Computed values

Formula; Space group; Case; Functional; S (300 K, doping 1e+18 cm⁻³) [uV/K]; S (300 K, doping 1e+19 cm⁻³) [uV/K]; S (300 K, doping 1e+20 cm⁻³) [uV/K]
RbTlO2; R-3m; electrons; r2SCAN + spin-orbit coupling; -344; -161; -46